r²SCAN+rVV10 predicts that Cs2Li2ThSe4 in C2/m has an energy separation between the two highest valence bands of 0.21 eV.

r²SCAN+rVV10 predicts that SrInSnH in P3m1 has an energy separation between the two highest valence bands of 0.00 eV.

r²SCAN+rVV10 gives C10H8N2O8 in P21/c an energy separation between the two highest valence bands of 0.00 eV.

r²SCAN predicts that calcium pyroniobate in Cmc21 has an energy separation between the two highest valence bands of 0.00 eV.

r²SCAN+rVV10 gives Rb3Sm2ErTe6 in C2/m an energy separation between the two highest valence bands of 0.00 eV.

r²SCAN gives RbNaInF5 in C2/c an energy separation between the two highest valence bands of 0.00 eV.

r²SCAN gives NaBe2In3F8 in P-3m1 an energy separation between the two highest valence bands of 0.00 eV.

r²SCAN+rVV10 gives C26H26N2S4 in P1 an energy separation between the two highest valence bands of 1.32 eV.

r²SCAN+rVV10 gives CsLiPbSe2 in C2/m an energy separation between the two highest valence bands of 0.16 eV.

r²SCAN gives Cs3Cd2PaO6 in P-3m1 an energy separation between the two highest valence bands of 0.38 eV.

r²SCAN+rVV10 gives C12H13N5O2S in P-1 an energy separation between the two highest valence bands of 0.00 eV.

r²SCAN+rVV10 predicts that NaTlAc2Te4 in P2/m has an energy separation between the two highest valence bands of 0.70 eV.

r²SCAN gives KIF2 in R-3m an energy separation between the two highest valence bands of 0.00 eV.

r²SCAN predicts that TlP4N7 in Pmn21 has an energy separation between the two highest valence bands of 0.32 eV.

r²SCAN gives Cd2Si2As3P in C2 an energy separation between the two highest valence bands of 0.23 eV.

r²SCAN+rVV10 predicts that Fr2NaInBr6 in Fm-3m has an energy separation between the two highest valence bands of 0.00 eV.